DFT results

Q: What does a learned potential, Reuss's bound at 300 K, on a structure that the potential relaxed and DFT didn't give for cubic TbTl7 (space group Fm-3m)?
A: The Reuss bulk modulus at 300 K from a machine-learning interatomic potential is 41.8 GPa.

Task: estimate the a learned potential, Reuss's bound at 300 K, on a structure that the potential relaxed and DFT didn't result for trigonal LaTbO3 (space group P3m1).
Answer: Reuss bulk modulus at 300 K from a machine-learning interatomic potential 122.4 GPa

Q: What does PET-OMAD, Reuss's bound at 300 K (on a structure that the potential relaxed and DFT didn't) give for tetragonal SrTiN2 (space group P4/nmm)?
A: The Reuss bulk modulus at 300 K from a machine-learning interatomic potential is 122 GPa.

Q: What does a learned potential, Reuss's bound at 300 K, on a structure that the potential relaxed and DFT didn't give for K2Mo3As3 (space group P-6m2)?
A: The Reuss bulk modulus at 300 K from a machine-learning interatomic potential is 34.3 GPa.

Q: What does a learned potential, Reuss's bound at 300 K, on a structure that the potential relaxed and DFT didn't give for monoclinic Mg2Zn3Si4As9 (space group C2)?
A: The Reuss bulk modulus at 300 K from a machine-learning interatomic potential is 68.7 GPa.

Task: estimate the a learned potential, Reuss's bound at 300 K, on a structure that the potential relaxed and DFT didn't result for rhombohedral MgSn2Sb2 (space group R-3m).
Answer: Reuss bulk modulus at 300 K from a machine-learning interatomic potential 43.9 GPa

Task: estimate the a learned potential, Reuss's bound at 300 K, on a structure that the potential relaxed and DFT didn't result for MgPd6PbB (space group P4/nmm).
Answer: Reuss bulk modulus at 300 K from a machine-learning interatomic potential 150.3 GPa

Q: What does a learned potential, Reuss's bound at 300 K, on a structure that the potential relaxed and DFT didn't give for tetragonal Nd2Ni3As4 (space group P-4m2)?
A: The Reuss bulk modulus at 300 K from a machine-learning interatomic potential is 111.2 GPa.